{"formula": "GeSb3Se6", "sg": "R3", "case": "(2-1-13) surface", "xc": "r2SCAN+rVV10", "remark": "perhaps lowered by a distortion", "γ_surf [J/m2]": 0.28}
{"formula": "Zn3BeTe4", "sg": "P-43m", "case": "(110) surface", "xc": "r2SCAN+rVV10", "γ_surf [J/m2]": 0.46}
{"formula": "Al4Ta2Zr", "sg": "I4/mmm", "case": "(101) surface, 12.6 Å thick layer", "xc": "r²SCAN", "γ_surf [J/m2]": 2.05}
{"formula": "Th2Tl", "sg": "I4/mcm", "case": "(112) surface", "xc": "r²SCAN", "γ_surf [J/m2]": 1.06}
{"formula": "BaGeO6Te", "sg": "P-6c2", "case": "(10-12) surface", "xc": "r²SCAN", "remark": "may be polar", "γ_surf [J/m2]": 0.91}
{"formula": "YTiTaO6", "sg": "P2/m", "case": "(11-1) surface", "xc": "r²SCAN", "γ_surf [J/m2]": 0.89}
{"formula": "nickel monoaluminide", "sg": "P3m1", "case": "(11-20) surface, 8.2 Å thick layer", "xc": "r²SCAN", "remark": "doubtful: it includes the strain energy of another functional's geometry", "γ_surf [J/m2]": 1.70}
{"formula": "WC-type MoN", "sg": "P-6m2", "case": "(10-10) surface", "xc": "r²SCAN", "γ_surf [J/m2]": 1.72}
{"formula": "La2MgMn2P2N2", "sg": "I4/mmm", "case": "(103) surface", "xc": "r²SCAN", "γ_surf [J/m2]": 1.05}
{"formula": "N4OTi4", "sg": "I4/m", "case": "(001) surface", "xc": "r²SCAN", "γ_surf [J/m2]": 1.30}
{"formula": "Cu2LiS4Ta", "sg": "P-42m", "case": "(001) surface", "xc": "r²SCAN", "remark": "may be polar", "γ_surf [J/m2]": 0.58}
{"formula": "CuGeNO", "sg": "Pmc21", "case": "(010) surface, 6.7 Å thick layer", "xc": "r²SCAN", "γ_surf [J/m2]": 1.34}
{"formula": "CdMg4Se5", "sg": "P3m1", "case": "(11-20) surface", "xc": "r2SCAN+rVV10", "γ_surf [J/m2]": 0.57}
{"formula": "AsIn3P2", "sg": "P63mc", "case": "(10-10) surface, 3.6 Å thick layer", "xc": "r²SCAN", "γ_surf [J/m2]": 0.47}
{"formula": "D019 Ir3W", "case": "(0001) surface", "xc": "r²SCAN", "γ_surf [J/m2]": 2.78}
{"formula": "LaScGe", "sg": "I4/mmm", "case": "(001) surface, ending in La over Ge", "xc": "r²SCAN", "γ_surf [J/m2]": 0.63}